DFT results

Sr3MgZr4O12 in P-42m
functional: HSE
cell volume V (20 atoms): 268.4 Å³

VIr2Al8 in Immm
functional: GGA-PBEsol
volume of the unit cell: 327.6 Å³
number of atoms in the cell: 22
volume per atom: 14.89 Å³

GaAlSbAs in Pmm2
functional: GGA-PBEsol
unit-cell volume: 103.3 Å³
number of formula units Z: 1

Co4GeSi in P-6m2
functional: GGA-PBEsol
unit cell volume: 64.25 Å³
number of formula units Z: 1
volume per atom: 10.71 Å³

MgZnSSe in P3m1
functional: r²SCAN
volume of the unit cell: 90.84 Å³
number of formula units Z: 1

Cd3Zn2S3Se2 in Cm
functional: PET-OMat-S (machine-learned potential)
conventional cell volume (20 atoms): 499.4 Å³

SrPaMo2O8 in I-4
functional: r2SCAN+U
unit-cell volume: 316.1 Å³
number of formula units Z: 2

Al2BiSbTe4 in P2/m
functional: TM
remark: doubtful: it relaxed to a cell whose proportions differ from the given one's by over 8%
volume of the conventional unit cell: 213.2 Å³
number of formula units Z: 1

In7P2As5 in R3m
functional: r2SCAN+D3(BJ)-ATM
unit cell volume (hexagonal axes, Z = 3): 1150 Å³

Cs2SiP2 in Ibam
functional: GGA-PBEsol
conventional cell volume: 640.0 Å³
number of formula units Z: 4

NbSiAs in P4/nmm
functional: GGA-PBEsol
volume of the conventional unit cell: 95.10 Å³
number of formula units Z: 2

Cd5HgS4Se2 in C2
functional: rVV10
volume of the unit cell (24 atoms): 579.9 Å³

calcium magnesium disilicate in R-3
functional: GGA-PBEsol
volume of the unit cell (hexagonal axes): 336.0 Å³
number of atoms in the cell: 30

cubic strontium dichloride
functional: HSE
unit cell volume: 344.0 Å³
number of atoms in the cell: 12

Ag5Mn4Ga5CrTe15 in Cm
functional: HSE
unit cell volume (60 atoms): 1884 Å³

MnFeNi4 in Pmmm
functional: GGA-PBEsol
cell volume V (Z = 1): 63.39 Å³